With PBEsol, we obtain for PdNi₂Sn (P4/mmm) a bulk modulus of 185 GPa.
With r2SCAN, we obtain for CaF2 (P-62m) a mean Bader charge (Ca) of 1.69 e and a mean Bader charge (F) of -0.84 e.
Calculations on an interstitial N atom in a-Si₃₃.₃₃O₆₆.₆₇ with HSE06 (remark: this method failed its lab check; a learned potential made the glass; HSE06 spreads holes too much in silica) yield a standard deviation over sites of the transition level above valence band (+1/0) of 0.09 eV, a standard deviation over sites of the transition level above valence band (0/-1) of 0.52 eV and a standard deviation over sites of the transition level above valence band (-1/-2) of 0.19 eV.
With r2SCAN+rVV10, we obtain for C₁₁H₁₁F₃N₂O₄S (P-1) a formation energy of -0.5 eV/atom.
With r2SCAN, we obtain for FeNi₈B₂ (C2/m) a mean Bader basin volume (Fe) of 10.4 Å³, a mean Bader basin volume (Ni) of 10.5 Å³ and a mean Bader basin volume (B) of 7.1 Å³.
With r2SCAN with hybrid band edges, we obtain for amorphous Nb0.6Al0.4O2.1 on 4H-SiC (remark: a learned potential made the glass) a hole barrier of 2.54 eV.
Calculations on a neutral Nb vacancy (next to 12 Mn, 3 Nb and 1 Si) in Nb3Mn8Si (P3m1) (36-atom cell, from the pure elements) with r2SCAN+rVV10 (remark: doubtful) yield a formation energy of 3.9 eV.
Calculations on Ti₃Te (P2₁/m) with r2SCAN yield a bulk modulus of 98 GPa.
With r2SCAN with HSE06 band edges, we obtain for Si(100) covered by ReSi, with Al segregation (remark: this method failed its lab check) an electron barrier of 0.63 eV and a hole barrier of 0.49 eV.
Calculations on In₃PAsSb (P3m1) with PET-OMAD-S+D3(BJ) (machine-learned potential) yield a formation energy of -0.1 eV/atom.
Calculations on In3O2 (R-3m) with r2SCAN yield a shear modulus of 23 GPa and a Young's modulus of 60 GPa.
With r2SCAN, we obtain for Sr₂Pd₆ZnB (R-3m) a nearest neighbours (Pd–B) of 2.09 Å, a nearest neighbours (Pd–Zn) of 2.58 Å and a nearest neighbours (Sr–Pd) of 3.08 Å.
Calculations on MnRh₅Zn₄ (P4/mmm) with r2SCAN yield a states at the Fermi level of 0.54 per eV per atom.
With r2SCAN, we obtain for SrAg₂S₂ (P-3m1) a rms displacement along one axis at 298 K (Ag) of 0.150 Å, a rms displacement along one axis at 298 K (Sr) of 0.099 Å and a rms displacement along one axis at 298 K (S) of 0.100 Å.
With r2SCAN, we obtain for the (111) face of HfZnAl₂ (P4/mmm) a surface energy of 1.7 J/m2.
Calculations on Pd at the Ag position in W₄Ag (I4/m) (substituted fraction x = 1/5) with r2SCAN yield a density of states within about 0.4 eV of the Fermi level of 0.767 states/eV per atom.
Calculations on positive charge carriers (holes) in TiNiSi-type TiPtGe with r2SCAN+SOC (remark: The undoped crystal's own electrons and holes change the coefficient by 10 μV/K or more up to 10²⁰ per cm³ at 300 K, up to 10²¹ at 600 K and up to 10²¹ at 900 K, and the second set's often at heavier doping and lower temperature too. Those values hang on the overlap, and on giving electrons and holes the same relaxation time. HSE06 gives these bands no gap) yield a Seebeck coefficient at 600 K (doping 1e+18 per cm³) of 14 μV/K, a Seebeck coefficient at 600 K (doping 1e+19 per cm³) of 15 μV/K, a Seebeck coefficient at 600 K (doping 1e+20 per cm³) of 27 μV/K and a Seebeck coefficient at 600 K (doping 1e+21 per cm³) of 78 μV/K.
With r2SCAN, we obtain for Mn₆Ge₂CN (P-4m2) a resistivity times mean free path along worst axis of 18.5 ×10⁻¹⁶ Ω m².
With r2SCAN+U, we obtain for ZnNi₄O₈ (R-3m) a rms displacement along one axis at 298 K (Zn) of 0.086 Å, a rms displacement along one axis at 298 K (Ni) of 0.060 Å and a rms displacement along one axis at 298 K (O) of 0.070 Å.
With r2SCAN, we obtain for Cd₄SeF₆ (R-3m) a calculated least direct gap of 0.69 eV.
With r2SCAN+U, we obtain for BaSrCu3CmO7 (Pmm2) a sizes of spin moments (with spin-orbit coupling, Cm) of 6.05 μB.
Calculations on Ta₂V₃Si (P6₃/mmc) with anisotropic Eliashberg theory in r2SCAN yield a superconducting temperature by anisotropic Eliashberg theory in r2SCAN of 8.1 K.
Calculations on CaMg₃Br₈ (R-3m) with r2SCAN+rVV10 yield a formation energy of -1.8 eV/atom.
Calculations on In5PAs2Sb2 (R3m) with HSE06 (remark: doubtful: it includes the strain energy of another functional's geometry) yield a formation energy of -0.3 eV/atom.
Calculations on Li2Pd (P6/mmm) with r2SCAN+SOC (remark: The undoped crystal's own electrons and holes change the coefficient by 10 μV/K or more up to 10²¹ per cm³ at 300 K, up to 10²¹ at 600 K and up to 10²¹ at 900 K, and the second set's often at heavier doping and lower temperature too. Those values, of which some even have their sign reversed, hang on the overlap, and on giving electrons and holes the same relaxation time. HSE06 gives these bands no gap) yield a undoped Seebeck coefficient with scattering by density of states (300 K) of -1 μV/K, a undoped Seebeck coefficient with scattering by density of states (600 K) of -2 μV/K and a undoped Seebeck coefficient with scattering by density of states (900 K) of -2 μV/K.
With HSE06+SOC, we obtain for Sb₂SeS₂ (R-3m) a undoped conductivity over relaxation time (a, 600 K) of 0.0061 ×10¹⁸ per Ω m s, a undoped conductivity over relaxation time (a, 900 K) of 0.14 ×10¹⁸ per Ω m s, a undoped conductivity over relaxation time (c, 600 K) of 0.0017 ×10¹⁸ per Ω m s and a undoped conductivity over relaxation time (c, 900 K) of 0.038 ×10¹⁸ per Ω m s.
Calculations on Ca₄MnTe₅ (I-4) with r2SCAN+rVV10, with HSE06's ε∞ yield a highest vibration at Γ, with the longitudinal shift of 225 cm⁻¹.
Calculations on Ba₂MgRuO₆ (Fm-3m) with r2SCAN yield a Curie temperature of 101 K, a mean field temperature of 154 K, a Curie Weiss temperature of 154 K and a magnon bandwidth of 69 meV.
Calculations on double perovskite strontium nickel tungstate (I4/m) with r2SCAN+U yield a distance to the next valence band of its spin of 0.13 eV.
With r2SCAN+rVV10, we obtain for Fr₂UTe₄ (I4/mmm) an energy above hull of 102 meV/atom, a density of 5.97 g/cm³ and a formation energy with spin-orbit coupling of -0.969 eV/atom.
With r2SCAN+rVV10, we obtain for Cs₃Tb₃NpS₈ (R-3m) a mean electron effective mass of 3.90 m_e.
With r2SCAN, we obtain for SrZnGaAl2 (I4mm) a states at the Fermi level of 0.23 per eV per atom.